crystal & symmetry & theory & result \\
\hline
Cu$_{4}$MnSe$_{4}$ & #121 & the RPA on formation and cohesion (on r²SCAN's orbitals) & RPA cohesive energy 3.10 eV/atom \\
Al$_{5}$As$_{3}$S$_{3}$ & #25 & the RPA on formation and cohesion (on r²SCAN's orbitals) & RPA cohesive energy 3.92 eV/atom \\
Na6TeO6 & R-3 & the RPA on formation and cohesion (on r²SCAN's orbitals) & RPA cohesive energy 3.49 eV/atom; RPA-calculated E$_{form}$ -1.72 eV/atom \\
In$_{2}$Sb$_{2}$Te$_{5}$ & #164 & the RPA on formation and cohesion (on r²SCAN's orbitals) & RPA cohesive energy 2.55 eV/atom \\
ScRuSi & P-62m & the RPA on formation and cohesion (on r²SCAN's orbitals) & RPA cohesive energy 5.90 eV/atom; RPA-calculated E$_{form}$ -0.91 eV/atom \\
NaBa$_{2}$N & #160 & the RPA on formation and cohesion (on r²SCAN's orbitals) & RPA cohesive energy 2.70 eV/atom; RPA-calculated E$_{form}$ -0.36 eV/atom \\